Computed values

r²SCAN gives β-NaSn a conduction-band effective mass of 0.53 m0.
HSE06 with spin–orbit coupling predicts that AgCuHgGeSe4 in I-4 has a conduction-band effective mass of 0.07 m0.
r²SCAN gives Na8CmSi6O18 in R-3m a conduction-band effective mass of 3.60 m0.
r²SCAN+rVV10 gives Cs3KOBr2 in Immm a conduction-band effective mass of 0.41 m0.
r²SCAN predicts that Na2RhF5 in Cmcm has a conduction-band effective mass of 0.79 m0.
HSE predicts that Ti3GeN4O2 in P1 (remark: doubtful) has a conduction-band effective mass of 2.18 m0.
r²SCAN predicts that PmSmO2Cl2 in P4mm has a conduction-band effective mass of 0.52 m0.
r²SCAN+rVV10 predicts that GeO in Pmn2_1 has a conduction-band effective mass of 0.42 m0.
r²SCAN+rVV10 predicts that C18H20O4 in P-1 has a conduction-band effective mass of 1.70 m0.
r²SCAN gives AgVTeO5 in P2_1/c a conduction-band effective mass of 4.20 m0.
r²SCAN predicts that SrGa4O7 in C2/c has a conduction-band effective mass of 0.38 m0.
GGA-PBEsol predicts that Rb2PdH2 in I4/mmm has a conduction-band effective mass of 0.32 m0.
SCAN+rVV10 predicts that TlHSe in P-1 has a conduction-band effective mass of 0.23 m0.
r²SCAN gives CoCr2SeS3 in Imm2 a conduction-band effective mass of 2.60 m0.
r²SCAN predicts that PbSnV2O8 in C2/m has a conduction-band effective mass of 2.90 m0.
r²SCAN gives KPb2F5 in Cmcm a conduction-band effective mass of 1.10 m0.
r²SCAN gives Y2Zr2O7 in Fd-3m a conduction-band effective mass of 0.82 m0.
WC predicts that Pb2Ga2O5 in Ima2 has a conduction-band effective mass of 0.29 m0.
r²SCAN gives BaCaZnBi2 in Cmc2_1 a conduction-band effective mass of 0.26 m0.
r²SCAN gives Sc2Te3 in R-3 a conduction-band effective mass of 0.94 m0.
r²SCAN gives Ba2ZrTiS6 in R-3m a conduction-band effective mass of 0.30 m0.
PBEsol+SOC predicts that HfO2 in Pmn2_1 has a conduction-band effective mass of 1.15 m0.
r²SCAN gives Ba4VN4 in P-1 a conduction-band effective mass of 0.80 m0.
DFT-LDA gives Mg4ScAlO7 in P6_3/mmc a conduction-band effective mass of 0.42 m0.